Calculated properties

HSEsol gives Co1 Ge2 Zr1 (P4/nmm, #129) a volume of the conventional unit cell (8 atoms) of 123.6 Å³. GGA-PBEsol gives Au4 Cs1 P4 (I-4m2, #119) a conventional cell volume of 422.3 Å³ and a number of atoms in the cell of 18. MACE-MPA-0+D3(BJ) (machine-learned potential) gives LaGeTe3 (P-31m) a cell volume of 341.5 Å³, a number of atoms in the cell of 10 and a volume per atom of 34.15 Å³. vdW-DF2 gives Fe2 Ga1 Mn1 (Fm-3m, #225) a cell volume V of 196.0 Å³ and a number of formula units Z of 4. PET-MAD-S 1.6 (machine-learned potential) gives potassium metatantalate (KTaO3) (Amm2, #38) a cell volume V of 127.9 Å³ and a number of atoms in the cell of 10. r²SCAN+rVV10 predicts that Cr1 K2 Pu2 Se6 (C2/m, #12) has a unit cell volume (Z = 2) of 647.5 Å³. BEEF-vdW predicts that Au2 Hf1 (I4/mmm, #139) has a unit-cell volume of 113.9 Å³ and a number of atoms in the cell of 6. WC gives Cd1 Hf1 N2 (R-3m, #166) a cell volume (hexagonal axes) of 151.0 Å³, a number of formula units Z of 3 and a volume per atom of 12.58 Å³. r²SCAN gives As4 Si3 (P-43m, #215) a unit cell volume of 151.2 Å³ and a number of atoms in the cell of 7. PET-OMAD-S (machine-learned potential) gives Ca1 Cu4 O4 Sr1 (I-4m2, #119) a unit cell volume of 271.4 Å³ and a number of formula units Z of 2. MEAM (force field) gives Co1 Cu1 (P-6m2, #187) a cell volume (Z = 1) of 23.22 Å³. r²SCAN gives TaPt2 (Cmcm) a volume of the conventional unit cell of 193.4 Å³ and a number of atoms in the cell of 12. GGA-PBEsol gives InGaPSb (Pmm2) a cell volume V of 109.5 Å³, a number of formula units Z of 1 and a volume per atom of 27.38 Å³. Stillinger-Weber (force field) gives Cd4 Te5 Zn1 (Imm2, #44) a volume of the unit cell of 655.6 Å³ and a number of formula units Z of 2. HSE gives CuZnGaSe2S (C222) a volume of the conventional unit cell of 511.9 Å³, a number of atoms in the cell of 24 and a volume per atom of 21.33 Å³. EAM (force field) predicts that MgNi2Cu3 (R-3m) (remark: doubtful: it relaxed to a cell whose proportions differ from the given one's by over 8%) has a unit cell volume (hexagonal axes) of 498.1 Å³ and a number of atoms in the cell of 36. GGA-PBEsol predicts that ordered Mg0.5Zn0.5Se0.75Te0.25 (C2, #5) has a volume of the unit cell of 410.9 Å³, a number of atoms in the cell of 16 and a volume per atom of 25.68 Å³. r²SCAN+U predicts that manganous chloride (MnCl2) (Pnnm, #58) has a volume of the conventional unit cell of 136.6 Å³ and a number of atoms in the cell of 6. r²SCAN+SOC gives Ge1 Sn1 (P63mc, #186) a conventional cell volume of 114.9 Å³ and a number of formula units Z of 2. r²SCAN gives Cu1 F2 La2 N2 (I4/mmm, #139) a volume of the unit cell (Z = 2) of 208.7 Å³. r²SCAN gives SrIr2As2 (I4/mmm) a unit cell volume (10 atoms) of 202.0 Å³ and a volume per atom of 20.20 Å³. r²SCAN predicts that Cd2 Mg1 S2 Se1 (Cm, #8) has a unit-cell volume of 307.4 Å³ and a number of formula units Z of 2. r²SCAN predicts that Cu1 Gd2 Ni1 (Amm2, #38) has a unit cell volume of 169.3 Å³ and a number of formula units Z of 2. EAM (force field) gives TaW (Imma) a cell volume V of 134.7 Å³, a number of formula units Z of 4 and a volume per atom of 16.83 Å³. MS2 predicts that colquiriite-type lithium strontium hexafluoroaluminate has a cell volume of 228.8 Å³ and a number of formula units Z of 2. GGA-PBE gives In3GaSb4 (P-43m) a cell volume of 278.8 Å³ and a number of formula units Z of 1. PET-OMAD-S (machine-learned potential) predicts that carobbiite (potassium fluoride) has a cell volume V (Z = 4) of 149.7 Å³ and a volume per atom of 18.71 Å³. r²SCAN gives Hf5Te4 (I4/m) a volume of the unit cell of 436.0 Å³, a number of atoms in the cell of 18 and a volume per atom of 24.22 Å³. r²SCAN gives potassium sulfhydrate (KHS) (P4/nmm, #129) a unit cell volume (6 atoms) of 134.8 Å³ and a volume per atom of 22.47 Å³. r²SCAN+rVV10 gives Au2 Bi1 Cs1 (P4/nmm, #129) a volume of the conventional unit cell (Z = 2) of 273.0 Å³. GGA-PBEsol gives Mg4ZnS4Te (I-4) a unit cell volume of 471.4 Å³ and a number of formula units Z of 2. r²SCAN predicts that ZnBPO (R3m) has a unit-cell volume (hexagonal axes) of 143.6 Å³, a number of atoms in the cell of 12 and a volume per atom of 11.97 Å³.